DFT results

| formula | symmetry | functional | result |
|---|---|---|---|
| CoMnY2Si2 | P-4m2, tetragonal | r2SCAN | plasma frequency 2.24 eV; rms Fermi velocity 2.58 ×10⁵ m/s; resistivity times mean free path 28.5 ×10⁻¹⁶ Ω m²; lowest plasma frequency 2.13 eV; highest plasma frequency 2.29 eV; resistivity times mean free path along best axis 27.9 ×10⁻¹⁶ Ω m² |
| Na2Te4O9 | P-1, triclinic | Boltzmann equation in r2SCAN | share of the lattice thermal conductivity that is tunnelling between modes at 300 K by the Boltzmann equation in r2SCAN 33.15 %; ratio of the best direction's lattice thermal conductivity to the worst's at 300 K by the Boltzmann equation in r2SCAN 2.34; lattice thermal conductivity in r2SCAN at 300 K in the worst direction 0.81 W/(m K); mean width of the phonons, as a share of their frequency, at 300 K by the Boltzmann equation in r2SCAN 4.50 %; mean lattice thermal conductivity at 300 K by the Boltzmann equation in r2SCAN 1.26 W/(m K) |
| Bi3LaO4I4 | Amm2, orthorhombic | r2SCAN+SOC | valence spin splitting 15 meV; valence spin splitting coefficient α 0.46 eV Å; conduction spin splitting 26 meV; conduction spin splitting coefficient α 0.72 eV Å |
| CuYAsO | P4/nmm, tetragonal | r2SCAN | states at the Fermi level per eV per atom of its element (Y 4d) 0.12; states at the Fermi level per eV per atom of its element (Cu 3d) 0.41; states at the Fermi level per eV per atom of its element (As 4s) 0.026; states at the Fermi level per eV per atom of its element (As 4p) 1.07; states at the Fermi level per eV per atom of its element (O 2p) 0.061 |